Computed values

1. InMnCuSe<sub>3</sub> [Cm]: r2SCAN+rVV10 (remark: may be too low, without LO-TO splitting) phonon cut-off frequency ν<sub>max</sub> 241 cm⁻¹
2. TaAlSrO<sub>5</sub> [C2/c]: r2SCAN meta-GGA phonon cut-off frequency ν<sub>max</sub> 942 cm⁻¹, DOS-weighted average phonon frequency ω<sub>av</sub> 386 cm⁻¹, Debye temperature from the first moment of the phonon density of states 740 K, width of the widest forbidden frequency range between phonon bands 43 cm⁻¹, ZPE 71.7 meV/atom, heat capacity per unit mass at constant volume and 298 K 0.391 J g⁻¹ K⁻¹
3. KClF6 [R-3]: r2SCAN meta-GGA phonon cut-off frequency ν<sub>max</sub> 714 cm⁻¹, maximum ω<sub>LO</sub>(Γ) 714 cm⁻¹, DOS-weighted average phonon frequency ω<sub>av</sub> 248 cm⁻¹, Debye temperature from the first moment of the phonon density of states 476 K, width of the widest forbidden frequency range between phonon bands 152 cm⁻¹, ZPE 46.2 meV/atom
4. Al<sub>4</sub>BaSe<sub>7</sub> [Pc]: r2SCAN+rVV10 phonon cut-off frequency ν<sub>max</sub> 440 cm⁻¹, maximum ω<sub>LO</sub>(Γ) 440 cm⁻¹, DOS-weighted average phonon frequency ω<sub>av</sub> 193 cm⁻¹, Debye temperature from the first moment of the phonon density of states 370 K, width of the widest forbidden frequency range between phonon bands 69 cm⁻¹, ZPE 35.9 meV/atom
5. langasite Ba<sub>3</sub>Co<sub>3</sub>TeO<sub>14</sub>P<sub>2</sub>: r2SCAN+U phonon cut-off frequency ν<sub>max</sub> 1105 cm⁻¹, maximum ω<sub>LO</sub>(Γ) 1091 cm⁻¹, DOS-weighted average phonon frequency ω<sub>av</sub> 388 cm⁻¹, Debye temperature from the first moment of the phonon density of states 745 K, width of the widest forbidden frequency range between phonon bands 230 cm⁻¹, ZPE 72.2 meV/atom
6. scheelite RuCsO4: r2SCAN meta-GGA (remark: has imaginary modes; may be too low, without LO-TO splitting) phonon cut-off frequency ν<sub>max</sub> 927 cm⁻¹
7. ThPo<sub>2</sub>Br<sub>2</sub> [C2/m]: r2SCAN+rVV10 (remark: may be too low, without LO-TO splitting) phonon cut-off frequency ν<sub>max</sub> 173 cm⁻¹
8. vacancy-ordered double perovskite rubidium hexaiodopalladate: r2SCAN+rVV10 (remark: has imaginary modes; may be too low, without LO-TO splitting) phonon cut-off frequency ν<sub>max</sub> 203 cm⁻¹
9. ordered AgGa<sub>0.5</sub>Al<sub>0.5</sub>Te<sub>2</sub> [I-4]: r2SCAN+rVV10 phonon cut-off frequency ν<sub>max</sub> 318 cm⁻¹, maximum ω<sub>LO</sub>(Γ) 316 cm⁻¹, DOS-weighted average phonon frequency ω<sub>av</sub> 131 cm⁻¹, Debye temperature from the first moment of the phonon density of states 251 K, width of the widest forbidden frequency range between phonon bands 87 cm⁻¹, ZPE 24.3 meV/atom
10. AgLaTe<sub>2</sub> [P2<sub>1</sub>/c]: r2SCAN+rVV10 phonon cut-off frequency ν<sub>max</sub> 161 cm⁻¹, maximum ω<sub>LO</sub>(Γ) 161 cm⁻¹, DOS-weighted average phonon frequency ω<sub>av</sub> 95 cm⁻¹, Debye temperature from the first moment of the phonon density of states 183 K, width of the widest forbidden frequency range between phonon bands 0 cm⁻¹, ZPE 17.7 meV/atom
11. SnVS3 [Pnma]: r2SCAN+rVV10 phonon cut-off frequency ν<sub>max</sub> 373 cm⁻¹, DOS-weighted average phonon frequency ω<sub>av</sub> 196 cm⁻¹, Debye temperature from the first moment of the phonon density of states 375 K, width of the widest forbidden frequency range between phonon bands 56 cm⁻¹, ZPE 36.4 meV/atom, heat capacity per unit mass at constant volume and 298 K 0.430 J g⁻¹ K⁻¹
12. MnCrTiP<sub>3</sub>O<sub>12</sub> [R3c]: r2SCAN+U phonon cut-off frequency ν<sub>max</sub> 1268 cm⁻¹, maximum ω<sub>LO</sub>(Γ) 1268 cm⁻¹, DOS-weighted average phonon frequency ω<sub>av</sub> 496 cm⁻¹, Debye temperature from the first moment of the phonon density of states 951 K, width of the widest forbidden frequency range between phonon bands 224 cm⁻¹, ZPE 92.2 meV/atom
13. Cu4TiTe4 [I-42m]: r2SCAN meta-GGA phonon cut-off frequency ν<sub>max</sub> 291 cm⁻¹, maximum ω<sub>LO</sub>(Γ) 285 cm⁻¹, DOS-weighted average phonon frequency ω<sub>av</sub> 137 cm⁻¹, Debye temperature from the first moment of the phonon density of states 263 K, width of the widest forbidden frequency range between phonon bands 86 cm⁻¹, ZPE 25.5 meV/atom
14. ThWO4(TeO3) [P21/c]: r2SCAN meta-GGA phonon cut-off frequency ν<sub>max</sub> 992 cm⁻¹, maximum ω<sub>LO</sub>(Γ) 919 cm⁻¹, DOS-weighted average phonon frequency ω<sub>av</sub> 359 cm⁻¹, Debye temperature from the first moment of the phonon density of states 688 K, width of the widest forbidden frequency range between phonon bands 36 cm⁻¹, ZPE 66.7 meV/atom
15. CrGaS<sub>3</sub> [Pnma]: r2SCAN meta-GGA phonon cut-off frequency ν<sub>max</sub> 409 cm⁻¹, maximum ω<sub>LO</sub>(Γ) 407 cm⁻¹, DOS-weighted average phonon frequency ω<sub>av</sub> 246 cm⁻¹, Debye temperature from the first moment of the phonon density of states 471 K, width of the widest forbidden frequency range between phonon bands 0 cm⁻¹, ZPE 45.7 meV/atom
16. BaB2Se6 [Cmce]: r2SCAN meta-GGA phonon cut-off frequency ν<sub>max</sub> 662 cm⁻¹, maximum ω<sub>LO</sub>(Γ) 648 cm⁻¹, DOS-weighted average phonon frequency ω<sub>av</sub> 232 cm⁻¹, Debye temperature from the first moment of the phonon density of states 446 K, width of the widest forbidden frequency range between phonon bands 247 cm⁻¹, ZPE 43.2 meV/atom
17. Sn<sub>7</sub>Ir<sub>3</sub> [Im-3m]: r2SCAN meta-GGA (remark: may be too low, without LO-TO splitting) phonon cut-off frequency ν<sub>max</sub> 229 cm⁻¹
18. Hg4CdS5 [P3m1]: r2SCAN+rVV10 (remark: may be too low, without LO-TO splitting) phonon cut-off frequency ν<sub>max</sub> 295 cm⁻¹
19. MnRb<sub>3</sub>Cl<sub>5</sub> [I4/mcm]: r2SCAN+U+rVV10 phonon cut-off frequency ν<sub>max</sub> 337 cm⁻¹, maximum ω<sub>LO</sub>(Γ) 337 cm⁻¹, DOS-weighted average phonon frequency ω<sub>av</sub> 117 cm⁻¹, Debye temperature from the first moment of the phonon density of states 225 K, width of the widest forbidden frequency range between phonon bands 121 cm⁻¹, ZPE 21.8 meV/atom
20. Ba2P2TeO9 [P-1]: r2SCAN meta-GGA phonon cut-off frequency ν<sub>max</sub> 1178 cm⁻¹, maximum ω<sub>LO</sub>(Γ) 1172 cm⁻¹, DOS-weighted average phonon frequency ω<sub>av</sub> 420 cm⁻¹, Debye temperature from the first moment of the phonon density of states 807 K, width of the widest forbidden frequency range between phonon bands 146 cm⁻¹, ZPE 78.2 meV/atom
21. MnBaN<sub>3</sub> [Cmcm]: r2SCAN meta-GGA (remark: has imaginary modes; may be too low, without LO-TO splitting) phonon cut-off frequency ν<sub>max</sub> 1384 cm⁻¹
22. NaPrTiO4 [P4/nmm]: r2SCAN meta-GGA phonon cut-off frequency ν<sub>max</sub> 916 cm⁻¹, maximum ω<sub>LO</sub>(Γ) 916 cm⁻¹, DOS-weighted average phonon frequency ω<sub>av</sub> 319 cm⁻¹, Debye temperature from the first moment of the phonon density of states 612 K, width of the widest forbidden frequency range between phonon bands 32 cm⁻¹, ZPE 59.3 meV/atom
23. pyrophanite (manganese titanate) [R-3]: r2SCAN+U phonon cut-off frequency ν<sub>max</sub> 735 cm⁻¹, maximum ω<sub>LO</sub>(Γ) 729 cm⁻¹, DOS-weighted average phonon frequency ω<sub>av</sub> 359 cm⁻¹, Debye temperature from the first moment of the phonon density of states 688 K, width of the widest forbidden frequency range between phonon bands 0 cm⁻¹, ZPE 66.7 meV/atom
24. Y<sub>3</sub>Ge<sub>5</sub> [Fdd2]: r2SCAN meta-GGA phonon cut-off frequency ν<sub>max</sub> 225 cm⁻¹, DOS-weighted average phonon frequency ω<sub>av</sub> 142 cm⁻¹, Debye temperature from the first moment of the phonon density of states 272 K, width of the widest forbidden frequency range between phonon bands 7 cm⁻¹, ZPE 26.4 meV/atom, heat capacity per unit mass at constant volume and 298 K 0.303 J g⁻¹ K⁻¹